Cu1 Mg4 Pt1 [No. 97] was studied in r2SCAN, where its density equals 5.42 g/cm³, its energy above competing phases equals 23 meV/atom, its cohesive energy equals 3.16 eV/atom and its states at Fermi level equals 0.36 per eV per atom.
Within r2SCAN, In1 Mo1 O3 [No. 14] is found to have a density of 6.11 g/cm³, an energy above competing phases of 86 meV/atom, a cohesive energy of 5.11 eV/atom and a states at Fermi level of 0.13 per eV per atom.
TaRu7 [P-6m2] was studied in r2SCAN, where its density equals 13.16 g/cm³, its energy above competing phases equals 39 meV/atom, its cohesive energy equals 6.60 eV/atom and its states at Fermi level equals 1.02 per eV per atom.
Within B3LYP, In7Ga24AsO48 [Cm] is found to have a density of 5.61 g/cm³ and an energy above competing phases of 106 meV/atom.